r2SCAN+rVV10 gives Au2La5O2 (Fmmm, No. 69) a states at Fermi level with spin-orbit coupling of 0.59 per eV per atom.
r²SCAN gives MnPdPtGa (I-4m2) a states at Fermi level with spin-orbit coupling of 0.29 per eV per atom.